Computed values

Formula  Symmetry  Functional  Remark  Result
Rb2H2S  C2/c, #15  PET-MAD-S 1.6 (machine-learned potential)  -  modulus of rigidity (Hill average) 5.41 GPa; E_Hill 14.66 GPa; Hill-averaged Poisson ratio 0.356; longitudinal wave speed c_L in a polycrystal 2.919 km s⁻¹; transverse acoustic velocity v_T in polycrystalline form 1.382 km s⁻¹; Debye characteristic temperature from elastic data 160.3 K
IrBiTe  Pca21, #29  PET-MAD-S 1.6 (machine-learned potential)  without LO-TO splitting  ω_max(Γ) 184 cm-1